DFT results

Formula; Symmetry; Method; Result
Co2In3; P-3m1; DFT (PBEsol); conventional cell volume (5 atoms) 85.53 Å³
CsNa₂YCl₆; #146; r²SCAN+rVV10; "volume of the conventional unit cell (hexagonal axes) 858.3 Å³; number of atoms in the cell 30"
hafnium carbodiimide; #60; r2SCAN meta-GGA; "unit cell volume (Z = 4) 452.8 Å³; volume per atom 16.17 Å³"
Cs₄CoO₃; #44; r2SCAN meta-GGA; unit cell volume (16 atoms) 636.6 Å³
ZrAg; #123; PET-MAD-S 1.6 (machine-learned potential); "unit cell volume 39.67 Å³; number of formula units Z 1"
FeSi-type manganese monosilicide; -; DFT (PBE); "unit cell volume 92.24 Å³; number of atoms in the cell 8; volume per atom 11.53 Å³"
Nb₂VSe₈S; #11; r²SCAN+rVV10; "unit cell volume 505.0 Å³; number of formula units Z 2"
MgZnTe₂; #160; vdW-DF-cx; "unit cell volume (hexagonal axes) 383.0 Å³; number of formula units Z 3"